Cu3TaSe2S2 [Cmm2, no. 35] was studied in GW (G₀W₀@r2SCAN), where its Z_VBM equals 0.73 and its spectral weight of the quasiparticle peak at the CBM equals 0.76.
Within GW (G₀W₀@r2SCAN), ScV2O6 [Cm, no. 8] is found to have a Z_VBM of 0.66 and a spectral weight of the quasiparticle peak at the CBM of 0.68.
β-silver tetraiodomercurate(II) was studied in GW (G₀W₀@r2SCAN), where its Z_VBM equals 0.77 and its spectral weight of the quasiparticle peak at the CBM equals 0.80.
SrYCuSeS2 [Cmcm, no. 63] was studied in GW (G₀W₀@r2SCAN), where its Z_VBM equals 0.74 and its spectral weight of the quasiparticle peak at the CBM equals 0.79.
Within GW (G₀W₀@r2SCAN), β-lanthanum scandium borate is found to have a Z_VBM of 0.78.
BaSrCu2S2F2 [P4mm, no. 99] was studied in GW (G₀W₀@r2SCAN), where its Z_VBM equals 0.73 and its spectral weight of the quasiparticle peak at the CBM equals 0.81.
GaRuO4 [P2_1/c, no. 14] was studied in GW (G₀W₀@r2SCAN), where its Z_VBM equals 0.68 and its spectral weight of the quasiparticle peak at the CBM equals 0.69.